{"formula": "EuBiSb", "sg": "#63", "xc": "r2SCAN+rVV10", "ΔHf [eV atom⁻¹]": -0.8}
{"formula": "stannite Cu₂HgSiTe₄", "sg": "#121", "xc": "DFT-HSE06", "ΔHf [eV atom⁻¹]": -0.2}
{"formula": "La₂Y₂PTeSe₂", "sg": "#6", "case": "superlattice with 1/1 periodicity", "xc": "DFT-PBEsol", "ΔHf [eV atom⁻¹]": -1.8}
{"formula": "kieserite-type MgSeO₄·H₂O", "xc": "DFT-r2SCAN", "ΔHf [eV atom⁻¹]": -1.4, "lab value": "MgSeO4(H2O)1 (phase not stated): formation enthalpy -1298.2 kJ/mol (powder, 298.15 K, solution calorimetry)"}
{"formula": "NaLuTe₂", "sg": "#164", "xc": "BEEF-vdW", "ΔHf [eV atom⁻¹]": -1.3}
{"formula": "Sc2CuAl3", "sg": "P3m1", "xc": "PET-OMAD-S (machine-learned potential)", "ΔHf [eV atom⁻¹]": -0.4}
{"formula": "TaZr₃CN₃", "sg": "#25", "xc": "PET-OMat-S (machine-learned potential)", "ΔHf [eV atom⁻¹]": -1.5}
{"formula": "Cu2NiWS5", "sg": "Ibam", "xc": "r2SCAN+rVV10", "ΔHf [eV atom⁻¹]": -0.4}
{"formula": "BaZrN₂", "sg": "#129", "xc": "DFT-r2SCAN", "ΔHf [eV atom⁻¹]": -1.5}
{"formula": "Mn₇C", "sg": "#2", "xc": "DFT-r2SCAN", "ΔHf [eV atom⁻¹]": 0.0}
{"formula": "C₅H₄N₂O₂", "sg": "#11", "xc": "r2SCAN+D3(BJ)", "ΔHf [eV atom⁻¹]": -0.3}
{"formula": "V₃MoC₄", "sg": "#74", "xc": "DFT-r2SCAN", "ΔHf [eV atom⁻¹]": -0.4}
{"formula": "Sc₂AlN₃", "sg": "#31", "case": "nonmagnetic calculation", "xc": "DFT-r2SCAN", "ΔHf [eV atom⁻¹]": -2.0}
{"formula": "TiPtAl2", "sg": "P21/m", "xc": "DFT-HSE06", "remark": "doubtful: it includes the strain energy of another functional's geometry", "ΔHf [eV atom⁻¹]": -0.8}
{"formula": "Pb3ZnTaNbO9", "sg": "P3m1", "xc": "DFT-HSE06", "ΔHf [eV atom⁻¹]": -2.0}
{"formula": "Zr₅Ga₂Si₂", "sg": "#64", "xc": "DFT-r2SCAN", "ΔHf [eV atom⁻¹]": -0.8}
{"formula": "Nb₃C₂", "sg": "#164", "xc": "r2SCAN+rVV10", "ΔHf [eV atom⁻¹]": -0.6}
{"formula": "Sr2Rh5B4", "sg": "Fmmm", "xc": "DFT-r2SCAN", "ΔHf [eV atom⁻¹]": -0.6}
{"formula": "Mn₂FeF₆", "sg": "#136", "xc": "r2SCAN+U", "ΔHf [eV atom⁻¹]": -2.8}
{"formula": "MoCrRh₄", "sg": "#38", "xc": "DFT-r2SCAN", "ΔHf [eV atom⁻¹]": -0.2}
{"formula": "SrAlBi₂", "sg": "#123", "xc": "DFT-r2SCAN", "ΔHf [eV atom⁻¹]": -0.3}
{"formula": "SrY₃Mg₄", "sg": "#123", "xc": "vdW-DF-cx", "ΔHf [eV atom⁻¹]": -0.1}
{"formula": "Mg₆Rh₈ZnCd", "sg": "#65", "xc": "DFT-r2SCAN", "ΔHf [eV atom⁻¹]": -0.4}
{"formula": "Rb₃NaPu₂Se₆", "sg": "#12", "xc": "r2SCAN+rVV10", "ΔHf [eV atom⁻¹]": -1.6}